Calculated properties

r2SCAN gives RbPdH2 (Cmcm) a magnitude of C$_Q$(Pd) of 269 MHz, a frequency of the uppermost Pd NQR line of 74.0 MHz, a main component V$_{zz}$ of the EFG tensor at H of -0.54 ×10²¹ V/m², a η$_Q$(H) of 0.39, a magnitude of C$_Q$(H) of 0.037 MHz and a frequency of the uppermost H NQR line of 0.031 MHz.
HSE06 predicts that Ag on Ba's site in BaAgSF (P4/nmm) has an acceptor ionization energy (0/-1) of 0.07 eV and a charge-state transition level (0/-1) under the CBM of 2.45 eV.